Computed values

Compound & Space group & Functional & Remark & Total spin moment [μB per formula unit] \\
\hline
rhombohedral Sn$_{3}$MoS$_{8}$ & R$\bar{3}$m & HSE06 & doubtful: a missing or small moment may come from starting with too little spin, or none & 0.01 \\
tetragonal rubidium trichloromanganate & P4/mbm & r²SCAN+rVV10 & not the ground state & 5.0 \\
orthorhombic AlMgLiO$_{3}$ & Imm2 & r2SCAN & - & 0.00 \\
cubic cadmium polonide & F$\bar{4}$3m & r2SCAN & - & 0.00 \\
monoclinic AlScY$_{2}$O$_{6}$ & P2$_{1}$/c & r2SCAN & - & 0.00 \\
Sc2Ti3CN4 & R-3m & r2SCAN & - & 0.00 \\
Na4IrO4 & I4/m & r2SCAN & - & 0.37 \\
Zn2Ga(BC4N4)3(CN)4 & P3m1 & r²SCAN+rVV10 & - & 0.00 \\
orthorhombic TaFeBa$_{4}$O$_{8}$ & Cmmm & PBE+U & - & 0.00 \\
Y2TiIn2 & Immm & LDA & another spin order may be lower & 0.86 \\
trigonal Cu$_{2}$WScC & P3 & r2SCAN & the magnetic order is undecided & 0.16 \\
LuFe3B4O12 & R32 & PBE+U & another spin order may be lower & 5.0 \\
tetragonal GaCo$_{9}$Sc$_{2}$ & P4/mmm & HSE06 & another spin order may be lower & 12.44 \\
orthorhombic AuAgSe & Cmme & r2SCAN & - & 0.00 \\
orthorhombic Sn$_{11}$Pd$_{4}$Li$_{3}$ & Amm2 & r2SCAN & - & 0.00 \\
MnFeAsO6 & P-421m & r2SCAN & - & 0.00 \\